| formula | symmetry | theory | cell volume V (2 atoms) [Å³] |
|---|---|---|---|
| CsAu | P6̄m2 | DFT (PBEsol) | 87.95 |